Simulation summary

compound	space group	system	theory	result
AcNBr	C2/m	-	r2SCAN+rVV10	energy above the hull (EAH) 83 meV atom⁻¹; cohesive energy 5.11 eV/atom; theoretical density 6.97 g/cm^3; formation energy with SOC -1.730 eV/atom
α-BaZn2As2	Pnma	barium antisite on the zinc site, growth environment most conducive to this defect, lattice site 4c (0.05, 0.25, 0.62)	r2SCAN with HSE06 band edges	E_f(q = 0, EF = E_VBM) 2.73 eV